## CaZrSb2 (#160)
MS0 results
conventional cell volume (hexagonal axes, Z = 3): 342.4 Å³

## Sc4GeSe2Te (P2/m)
PBEsol results
conventional cell volume: 168.5 Å³
number of atoms in the cell: 8
volume per atom: 21.06 Å³

## AgBi5Se8 (#216)
r2SCAN+rVV10 results
conventional cell volume (Z = 4): 1739 Å³
volume per atom: 31.06 Å³

## Sc2SiTe (#166)
r2SCAN results
conventional cell volume (hexagonal axes): 277.9 Å³
number of formula units Z: 3
volume per atom: 23.16 Å³

## CdSnAs2 (#166)
r2SCAN results
conventional cell volume (hexagonal axes, Z = 3): 273.8 Å³

## LaGaSb2 (#20)
r2SCAN results
conventional cell volume (Z = 4): 447.4 Å³
volume per atom: 27.96 Å³

## Nb4VRh5 (#123)
PBEsol results
conventional cell volume: 149.3 Å³
number of atoms in the cell: 10

## ordered Sn0.5Ge0.5 (#187)
PBE results
conventional cell volume (4 atoms): 119.4 Å³

## HfGeSiN4 (#11)
PET-MAD-S 1.6 (machine-learned potential) results
conventional cell volume (Z = 2): 181.5 Å³

## Rb2CO3 (#14)
revPBE+D3 results
conventional cell volume: 448.8 Å³
number of atoms in the cell: 24
volume per atom: 18.70 Å³

## C22H16N2 (#2)
r2SCAN+rVV10 results
conventional cell volume (Z = 1): 394.8 Å³

## sulvanite Cu3NbSe4 (P-43m)
HSE06 results
conventional cell volume (Z = 1): 188.7 Å³

## NaMg6AlGe3O13(OH)F (#2)
r2SCAN results
conventional cell volume (54 atoms): 596.2 Å³
volume per atom: 11.04 Å³

## LaMg4Co (#51)
r2SCAN results
conventional cell volume: 271.9 Å³
number of atoms in the cell: 12

## BaAlGeH (#156)
PBE results
conventional cell volume: 86.98 Å³
number of atoms in the cell: 4

## (NO2)BF4 (#82)
optB86b-vdW results
conventional cell volume (Z = 2): 229.1 Å³
volume per atom: 14.32 Å³

## TaMo6 (#139)
EAM (force field) results
conventional cell volume: 222.6 Å³
number of formula units Z: 2
volume per atom: 15.90 Å³

## PbSnZnSe3 (#156)
PBEsol results
conventional cell volume: 183.7 Å³
number of atoms in the cell: 6
volume per atom: 30.61 Å³

## CuGa3As2Se2 (#115)
r2SCAN results
conventional cell volume (Z = 1): 178.4 Å³
volume per atom: 22.30 Å³

## Sr2In3GaO8 (R-3m)
r2SCAN+rVV10 results
conventional cell volume (hexagonal axes, 42 atoms): 601.3 Å³
volume per atom: 14.32 Å³

## Ga2B5N6P (#160)
LDA results
conventional cell volume (hexagonal axes): 338.3 Å³
number of formula units Z: 3

## InRuAs (#189)
MACE-MPA-0 (machine-learned potential) results
conventional cell volume (9 atoms): 158.5 Å³
volume per atom: 17.61 Å³

## MgZn2Be3Te6 (C2)
r2SCAN+rVV10 results
conventional cell volume (48 atoms): 1241 Å³

## LiFe(SO4)F (#2)
r2SCAN+U results
conventional cell volume: 538.1 Å³
number of atoms in the cell: 48